Ir₃NiHf₄ [I4/mmm] | DFT-r2SCAN | conventional cell volume 275.5 Å³ | number of formula units Z 2 | volume per atom 17.22 Å³